BaCl2 [R-3m], temperature: 300
functional: PET-OMAD, anharmonic (SCPH), on a structure that the potential relaxed and DFT didn't
lowest static phonon frequency in the supercell at 300 K (SCPH, machine-learned potential): -12 cm^-1
static frequency of the softest cell-doubling mode at 300 K (SCPH, machine-learned potential): -12 cm^-1
static ω(Γ) of the lowest optical mode, if IR-active, at T = 300 K (SCPH, MLIP): 33 cm^-1
SCPH anharmonicity parameter σ at T = 300 K with quantum nuclear motion, using a machine-learning interatomic potential: 0.72
anharmonicity measure σ^A at 300 K without zero-point motion (SCPH, machine-learned potential): 0.72

ordered Rb1.5K0.5AuAs [Pm]
functional: r2SCAN+rVV10
energy above hull (E_hull): 3 meV per atom
E_coh: 2.73 eV atom⁻¹
crystallographic density D_x: 5.61 g/cm^3
formation energy per atom including spin-orbit coupling: -0.581 eV atom⁻¹

Ag14ZnAl [Amm2]
functional: r2SCAN meta-GGA
mean Bader atomic volume of silver: 17.5 Å3
mean Bader atomic volume of zinc: 14.3 Å3
mean Bader atomic volume of aluminum: 12.3 Å3

Na/Si (111) contact
functional: r2SCAN meta-GGA
interfacial energy per unit area (γ_int): 0.18 J/m^2

Sr3Cu2Cd2As4 [P-3m1]
functional: r2SCAN meta-GGA
cell volume per atom: 24 Å^3/atom

(111)-oriented Sr3WO6 surface [C2/m], terminated by O over O and O
functional: r2SCAN meta-GGA
E_surf: 0.8 J/m^2

RaAc2F8 [C2/m]
functional: r2SCAN meta-GGA
principal component of the electric field gradient at the radium site: 14.9 ×10²¹ V/m²
η_Q(Ra): 0.19
principal component of the electric field gradient at the actinium site: 21.6 ×10²¹ V/m²
η_Q(Ac): 0.32

gamma-Ca2GeO4
functional: r2SCAN meta-GGA
Ca rms displacement from equilibrium along a, ⟨u_a²⟩^(1/2), at 298 K: 0.088 angstrom
rms displacement of Ca along the b axis at 298 K: 0.080 angstrom
rms vibrational amplitude of calcium in the c direction at 298 K: 0.081 angstrom
Ge rms displacement from equilibrium along a, ⟨u_a²⟩^(1/2), at 298 K: 0.075 angstrom
rms displacement of Ge along the b axis at 298 K: 0.073 angstrom
rms vibrational amplitude of germanium in the c direction at 298 K: 0.061 angstrom

trigonal Tm2O2S (0001) grown on hexagonal ZnO (0001)A
functional: r2SCAN+rVV10 with HSE06 band edges
remark: 4f levels left out
E_v(Tm2O2S) - E_v(ZnO): 0.704 eV
E_c(Tm2O2S) - E_c(ZnO): 2.31 eV

LiHgPS4 [I-4]
functional: r2SCAN meta-GGA
mercury 5d occupation number per atom: 9.9
occupied Hg 5d band center relative to the valence band maximum: -6.13 eV
phosphorus 3p occupation number per atom: 2.8
sulfur 3p occupation number per atom: 4.7
occupied S 3p band center relative to the valence band maximum: -2.31 eV

Ni3Pt [I4/mmm]
functional: r2SCAN meta-GGA
fractional change in magnetic moment per fractional change in volume: 0.73
bulk modulus of elasticity: 226 GPa

Fe2Ni3 [C2/m]
functional: r2SCAN meta-GGA
mean Bader atomic volume of iron: 10.6 Å3
mean Bader atomic volume of nickel: 11.4 Å3